Compound & Symmetry & Theory & Result \\
\hline
Ti$_{5}$CoRh$_{4}$ & P4/mmm & r2SCAN & energy above hull 16 meV/atom; cohesive energy 5.71 eV/atom; states at Fermi level 0.76 per eV per atom; unenhanced Sommerfeld coefficient 17.8 mJ/(mol K²); density 8.14 g/cm³ \\
Er$_{3}$Cu$_{4}$Ge$_{4}$ & Immm & r2SCAN & energy above hull 0.0 meV/atom; states at Fermi level 0.19 per eV per atom; unenhanced Sommerfeld coefficient 4.8 mJ/(mol K²); density 9.28 g/cm³ \\